Computed values

r2SCAN meta-GGA predicts that BaPd2In9 (P6/mmm) has an energy above hull of 77 meV/atom, a cohesive energy of 3.04 eV/atom, a states at Fermi level of 0.39 per eV per atom, an unenhanced Sommerfeld coefficient of 11.2 mJ/(mol K²) and a density of 7.47 g/cm³.

r2SCAN meta-GGA predicts that orthorhombic Ca3LaSn2 (Pmc21) has an energy above hull of 27 meV/atom, a cohesive energy of 3.52 eV/atom, a states at Fermi level of 0.43 per eV per atom, an unenhanced Sommerfeld coefficient of 6.06 mJ/(mol K²), a density of 4.20 g/cm³ and a formation energy with spin-orbit coupling of -0.741 eV/atom.

r2SCAN meta-GGA predicts that cubic CoRuGaGe (F-43m) has an energy above hull of 138 meV/atom, a cohesive energy of 4.58 eV/atom, a states at Fermi level of 0.30 per eV per atom, an unenhanced Sommerfeld coefficient of 2.80 mJ/(mol K²) and a density of 9.81 g/cm³.

r2SCAN meta-GGA gives orthorhombic Mg2Ru5B4 (Pbam) an energy above hull of 0.0 meV/atom, a cohesive energy of 5.81 eV/atom, a states at Fermi level of 0.41 per eV per atom, an unenhanced Sommerfeld coefficient of 10.8 mJ/(mol K²) and a density of 8.06 g/cm³.

r2SCAN meta-GGA predicts that RhIrCu (P4/nmm) has an energy above hull of 20 meV/atom, a cohesive energy of 5.48 eV/atom, a states at Fermi level of 0.85 per eV per atom, an unenhanced Sommerfeld coefficient of 5.97 mJ/(mol K²), a density of 15.07 g/cm³ and a formation energy with spin-orbit coupling of -0.003 eV/atom.

r2SCAN meta-GGA gives orthorhombic BaPd4Pt (Cmmm) an energy above hull of 0.0 meV/atom, a cohesive energy of 4.44 eV/atom, a states at Fermi level of 0.84 per eV per atom, an unenhanced Sommerfeld coefficient of 11.88 mJ/(mol K²), a density of 10.88 g/cm³ and a formation energy with spin-orbit coupling of -0.417 eV/atom.

r2SCAN+U predicts that orthorhombic Zn2NiO4 (Imma) has an energy above hull of 75 meV/atom, a states at Fermi level of 0.28 per eV per atom, an unenhanced Sommerfeld coefficient of 4.62 mJ/(mol K²) and a density of 5.94 g/cm³.

r2SCAN meta-GGA predicts that cubic FeRuRhGe (F-43m) has an energy above hull of 2 meV/atom, a cohesive energy of 5.39 eV/atom, a states at Fermi level of 0.49 per eV per atom, an unenhanced Sommerfeld coefficient of 4.64 mJ/(mol K²) and a density of 10.31 g/cm³.

r2SCAN+rVV10 gives orthorhombic BaEuMgAs2 (Cmc21) an energy above hull of 0.0 meV/atom, a cohesive energy of 3.82 eV/atom, a states at Fermi level of 0.11 per eV per atom, an unenhanced Sommerfeld coefficient of 1.35 mJ/(mol K²) and a density of 5.31 g/cm³.

r2SCAN meta-GGA gives YWGe3 (P63/mmc) an energy above hull of 181 meV/atom, a cohesive energy of 4.98 eV/atom, a states at Fermi level of 0.24 per eV per atom, an unenhanced Sommerfeld coefficient of 2.75 mJ/(mol K²), a density of 8.62 g/cm³ and a formation energy with spin-orbit coupling of -0.223 eV/atom.

r2SCAN meta-GGA predicts that rhombohedral HfTiAs2 (R3m) has an energy above hull of 66 meV/atom, a cohesive energy of 5.24 eV/atom, a states at Fermi level of 0.21 per eV per atom, an unenhanced Sommerfeld coefficient of 2.00 mJ/(mol K²), a density of 8.38 g/cm³ and a formation energy with spin-orbit coupling of -1.040 eV/atom.

r2SCAN meta-GGA predicts that rhombohedral SrBiO3 (R-3) has an energy above hull of 93 meV/atom, a cohesive energy of 4.42 eV/atom, a states at Fermi level of 0.07 per eV per atom, an unenhanced Sommerfeld coefficient of 0.85 mJ/(mol K²), a density of 6.88 g/cm³ and a formation energy with spin-orbit coupling of -1.805 eV/atom.

r2SCAN meta-GGA predicts that hexagonal CePdAs (P63/mmc) has an energy above hull of 0.0 meV/atom, a cohesive energy of 4.97 eV/atom, a states at Fermi level of 0.14 per eV per atom, an unenhanced Sommerfeld coefficient of 0.96 mJ/(mol K²) and a density of 8.17 g/cm³.

r2SCAN meta-GGA predicts that orthorhombic Rh3In2Ga (Cmmm) has an energy above hull of 27 meV/atom, a cohesive energy of 4.56 eV/atom, a states at Fermi level of 0.31 per eV per atom, an unenhanced Sommerfeld coefficient of 4.44 mJ/(mol K²) and a density of 10.85 g/cm³.

r2SCAN meta-GGA predicts that Sr2CaPd4Zn3 (P-4m2) has an energy above hull of 55 meV/atom, a cohesive energy of 3.23 eV/atom, a states at Fermi level of 0.41 per eV per atom, an unenhanced Sommerfeld coefficient of 9.7 mJ/(mol K²) and a density of 6.54 g/cm³.

r2SCAN meta-GGA gives La2Pt8As (Amm2) an energy above hull of 0.0 meV/atom, a cohesive energy of 6.05 eV/atom, a states at Fermi level of 0.41 per eV per atom, an unenhanced Sommerfeld coefficient of 10.6 mJ/(mol K²), a density of 15.17 g/cm³ and a formation energy with spin-orbit coupling of -0.910 eV/atom.

r2SCAN meta-GGA gives monoclinic Pd7Pt5 (Cm) an energy above hull of 15 meV/atom, a cohesive energy of 4.78 eV/atom, a states at Fermi level of 1.48 per eV per atom, an unenhanced Sommerfeld coefficient of 41.9 mJ/(mol K²), a density of 15.8 g/cm³ and a formation energy with spin-orbit coupling of -0.028 eV/atom.

r2SCAN meta-GGA gives tetragonal Fe2MnSn (I4mm) an energy above hull of 132 meV/atom, a cohesive energy of 3.85 eV/atom, a states at Fermi level of 0.53 per eV per atom, an unenhanced Sommerfeld coefficient of 5.04 mJ/(mol K²), a density of 8.09 g/cm³ and a formation energy with spin-orbit coupling of 0.107 eV/atom.

r2SCAN meta-GGA predicts that tetragonal VCuSn4 (P4/mcc) has an energy above hull of 115 meV/atom, a cohesive energy of 3.53 eV/atom, a states at Fermi level of 0.52 per eV per atom, an unenhanced Sommerfeld coefficient of 7.32 mJ/(mol K²), a density of 7.94 g/cm³ and a formation energy with spin-orbit coupling of 0.076 eV/atom.

r2SCAN meta-GGA predicts that LaRhGa2Al4 (P4/mmm) has an energy above hull of 0.0 meV/atom, a cohesive energy of 4.40 eV/atom, a states at Fermi level of 0.27 per eV per atom, an unenhanced Sommerfeld coefficient of 5.12 mJ/(mol K²) and a density of 5.44 g/cm³.

r2SCAN meta-GGA gives monoclinic Na2Cu2CrTe4 (C2/m) an energy above hull of 28 meV/atom, a cohesive energy of 3.04 eV/atom, a states at Fermi level of 0.28 per eV per atom, an unenhanced Sommerfeld coefficient of 5.94 mJ/(mol K²), a density of 5.52 g/cm³ and a formation energy with spin-orbit coupling of -0.541 eV/atom.

r2SCAN meta-GGA gives tetragonal LaCu2Zn4 (I4/mmm) an energy above hull of 95 meV/atom, a cohesive energy of 2.73 eV/atom, a states at Fermi level of 0.31 per eV per atom, an unenhanced Sommerfeld coefficient of 5.18 mJ/(mol K²) and a density of 7.76 g/cm³.

r2SCAN meta-GGA predicts that cubic MoSi (P213) has an energy above hull of 107 meV/atom, a cohesive energy of 5.47 eV/atom, a states at Fermi level of 0.61 per eV per atom, an unenhanced Sommerfeld coefficient of 2.90 mJ/(mol K²) and a density of 7.19 g/cm³.

r2SCAN+U gives Fr3Mn2O8 (R-3m) an energy above hull of 27 meV/atom, a states at Fermi level of 0.53 per eV per atom, an unenhanced Sommerfeld coefficient of 16.1 mJ/(mol K²), a density of 5.56 g/cm³ and a formation energy with spin-orbit coupling of -1.533 eV/atom.